Simulation summary

Calculations on KAgCa₂Cl₆ (space group R3) with r²SCAN+rVV10 yield a volume of the unit cell (hexagonal axes) of 814.2 Å³ and a number of atoms in the cell of 30.